Calculated properties

Crystal & Symmetry & Theory & Remark & Result & measured \\
\hline
NiGaAlO4 & Imma & r²SCAN+U and HSE06 & - & optical dielectric constant 3.63; ionic contribution to the dielectric constant 5.42; refraction index 1.90; refractive index anisotropy (Δn) 0.006; sub-bandgap reflectance 0.097; electronic polarisability 7.54 Å³ per formula unit & - \\
rhombohedral NaNbO₃ & R3c, no. 161 & DFT-r2SCAN & - & optical dielectric constant 4.77; ionic contribution to the dielectric constant 34.4; refraction index 2.18; refractive index anisotropy (Δn) 0.080; sub-bandgap reflectance 0.138; electronic polarisability 7.96 Å³ per formula unit & - \\
weberite-type La₃TaO₇ & - & DFT-HSE06 & - & optical dielectric constant 4.13; refraction index 2.03; refractive index anisotropy (Δn) 0.015; sub-bandgap reflectance 0.116; electronic polarisability 20.4 Å³ per formula unit & - \\
Ca3Zr2O7 & Cmcm & DFT-r2SCAN & has imaginary modes & optical dielectric constant 3.99; refraction index 2.00; refractive index anisotropy (Δn) 0.031; sub-bandgap reflectance 0.111; electronic polarisability 19.5 Å³ per formula unit; wavenumber of the highest-lying longitudinal polar phonon 787 cm⁻¹ & - \\
SbO(SO₄) & P1̄, no. 2 & DFT-HSE06 & - & optical dielectric constant 3.58; refraction index 1.89; refractive index anisotropy (Δn) 0.389; sub-bandgap reflectance 0.095; electronic polarisability 10.7 Å³ per formula unit & - \\
Mg₃Cu₂Zn₂P₄ & P3̄m1, no. 164 & DFT-HSE06 & - & optical dielectric constant 11.7; refraction index 3.43; refractive index anisotropy (Δn) 0.008; sub-bandgap reflectance 0.300; electronic polarisability 33.4 Å³ per formula unit & - \\
Cu₃TaTe₂S₂ & Cmm2, no. 35 & DFT-r2SCAN & - & optical dielectric constant 7.21; ionic contribution to the dielectric constant 0.29; refraction index 2.69; refractive index anisotropy (Δn) 0.184; sub-bandgap reflectance 0.209; electronic polarisability 30.3 Å³ per formula unit & - \\
Li₂Ti₃Pd₂AuIn₃ & P3m1, no. 156 & HSEsol & - & optical dielectric constant 22.63; lowest zone-centre optical mode frequency 65 cm⁻¹; highest zone-centre phonon wavenumber with the longitudinal-optical (LO) correction 410 cm⁻¹ & - \\
Cd2TeSe & P3m1 & DFT-HSE06 & - & optical dielectric constant 6.53; refraction index 2.55; refractive index anisotropy (Δn) 0.028; sub-bandgap reflectance 0.191; electronic polarisability 19.5 Å³ per formula unit & - \\
LiF & Fm3̄m, no. 225 & DFT-HSE06 & - & optical dielectric constant 1.97; refraction index 1.40; refractive index anisotropy (Δn) 0.000; sub-bandgap reflectance 0.028; electronic polarisability 0.92 Å³ per formula unit & electronic permittivity = 1.92 (rocksalt, long-wavelength electronic), refractive index = 1.36 (at 3500 nm) \\
Na₂CO₃ & P6₃/mmc, no. 194 & DFT-HSE06 & - & optical dielectric constant 2.16; refraction index 1.47; refractive index anisotropy (Δn) 0.130; sub-bandgap reflectance 0.036; electronic polarisability 4.81 Å³ per formula unit & Na2CO3 (phase not stated): refractive index = 1.535 (single value) \\
LiNd2HO3 & Immm & DFT-r2SCAN & - & optical dielectric constant 4.94; ionic contribution to the dielectric constant 19.6; refraction index 2.22; refractive index anisotropy (Δn) 0.121; sub-bandgap reflectance 0.144; electronic polarisability 11.0 Å³ per formula unit & - \\
Mg5MnS6 & C2/m & r²SCAN and HSE06 & - & optical dielectric constant 5.24; ionic contribution to the dielectric constant 10.7; refraction index 2.29; refractive index anisotropy (Δn) 0.002; sub-bandgap reflectance 0.154; electronic polarisability 29.5 Å³ per formula unit & - \\
C₁₀H₆CuN₄NiS₄ & P4₂/mmc, no. 131 & r²SCAN+U+rVV10 and HSE06 & - & optical dielectric constant 3.63; ionic contribution to the dielectric constant 0.59; refraction index 1.91; refractive index anisotropy (Δn) 0.478; sub-bandgap reflectance 0.097; electronic polarisability 41.4 Å³ per formula unit & - \\
CdBr₂ & R3̄m, no. 166 & DFT-HSE06 & - & optical dielectric constant 3.77; refraction index 1.94; refractive index anisotropy (Δn) 0.151; sub-bandgap reflectance 0.103; electronic polarisability 9.88 Å³ per formula unit & - \\
CaAg(CO₃)₂ & C2/c, no. 15 & DFT-HSE06 & - & optical dielectric constant 5.01; refraction index 2.24; refractive index anisotropy (Δn) 1.169; sub-bandgap reflectance 0.146; electronic polarisability 16.8 Å³ per formula unit & - \\